Formula & Space group & System & Method & Remark & Result \\
\hline
α-cristobalite germanium dioxide & - & gallium dopant on a germanium site (GaGe) & r2SCAN with HSE06 band edges & - & acceptor ionization energy (0/-) 2.39 eV; charge-state transition level (0/-) under the CBM 3.06 eV \\
SnSr2S4 & #40 & strontium monovacancy (VSr), site 4b at 0.25 0.19 0.46 & r2SCAN+rVV10 with HSE06 band edges & further charges may be stable & charge-state transition level (4+/2+) referenced to the VBM 0.10 eV; charge-state transition level (4+/2+) under the CBM 3.51 eV; charge-state transition level (2+/0) referenced to the VBM 0.58 eV; charge-state transition level (2+/0) under the CBM 3.03 eV; charge-state transition level (0/2-) referenced to the VBM 1.20 eV; charge-state transition level (0/2-) under the CBM 2.41 eV \\
baddeleyite (zirconia) & - & scandium-hydrogen pair (Sc_Zr–H_i) & HSE06 & - & charge-state transition level (+/0) referenced to the VBM 0.39 eV; donor ionization energy (+/0) 4.82 eV; charge-state transition level (0/2-) referenced to the VBM 4.27 eV; charge-state transition level (0/2-) under the CBM 0.94 eV \\
beta-silicon nitride & #176 & silicon-oxygen pair (Si_N–O_i) & HSE06 & Si_N–O_i can rearrange into a lower defect & charge-state transition level (-/3-) referenced to the VBM 4.87 eV; charge-state transition level (-/3-) under the CBM 0.91 eV \\
C9H5CrNO4 & #14 & fluorine dopant on an oxygen site (FO), site 4e at 0.45 0.62 0.05 & r2SCAN+rVV10 with HSE06 band edges & further charges may be stable & acceptor ionization energy (0/-) 1.90 eV; charge-state transition level (0/-) under the CBM 0.80 eV \\
sinoite (disilicon dinitride oxide) & - & nitrogen-vacancy pair (NO–VO) & PBE0 & at or just beyond a band edge in HSE06 & charge-state transition level (2-/3-) referenced to the VBM 7.04 eV; charge-state transition level (2-/3-) under the CBM 0.32 eV \\
R-niobium pentoxide & - & carbon dopant on an oxygen site (CO), site 2a at 0 0 0 & r2SCAN with HSE06 band edges & - & charge-state transition level (4+/3+) referenced to the VBM 2.72 eV; charge-state transition level (4+/3+) under the CBM 1.00 eV; charge-state transition level (0/2-) referenced to the VBM 3.48 eV; charge-state transition level (0/2-) under the CBM 0.24 eV \\
ZnCdTe2 & #160 & holmium dopant on a cadmium site (HoCd) & HSE06 & 4f levels left out & charge-state transition level (+/0) referenced to the VBM 1.67 eV; donor ionization energy (+/0) 0.01 eV \\